Calculated properties

Calculations on P on In's site in CuAu-ordered InGaP2 (P-4m2) with r2SCAN with HSE06 band edges yield a PL FWHM (300 K, hole capture, initial charge +1) of 0.31 eV.